DFT results

Task: estimate the PET-OMAD-S (machine-learned potential) result for Pd3Pb (Pm-3m).
Answer: mean linear thermal expansion coefficient at 300 K 15.69 10⁻⁶/K, mean Grüneisen parameter at 300 K 2.746, heat capacity at constant pressure at 300 K 100.80 J/(mol K) and entropy at 298.15 K 165.60 J/(mol K)